First-principles data

NiRhZn₄ (I4/mmm) / r²SCAN+rVV10 / volume of the conventional unit cell (Z = 2): 185.5 Å³